First-principles data

* SrRuP in P4/nmm: r2SCAN+rVV10 energy above hull 25 meV/atom, cohesive energy 5.00 eV/atom, states at Fermi level 0.57 per eV per atom, unenhanced Sommerfeld coefficient 4.02 mJ/(mol K²), density 5.06 g/cm³
* IrRhVTa in I-4m2, No. 119: DFT (r2SCAN) energy above hull 44 meV/atom, cohesive energy 6.88 eV/atom, states at Fermi level 0.58 per eV per atom, unenhanced Sommerfeld coefficient 5.52 mJ/(mol K²), density 14.74 g/cm³, formation energy with spin-orbit coupling -0.585 eV/atom
* GaZn2La3 in P4/mmm, No. 123: DFT (r2SCAN) energy above hull 32 meV/atom, cohesive energy 3.35 eV/atom, states at Fermi level 0.97 per eV per atom, unenhanced Sommerfeld coefficient 13.80 mJ/(mol K²), density 6.42 g/cm³
* a-La19.8Zr19.8O42.2N18.1: r2SCAN+rVV10 (remark: a learned potential made the glass) vibrational entropy at 300 K 2.77 k_B per atom, zero-point energy 58.2 meV/atom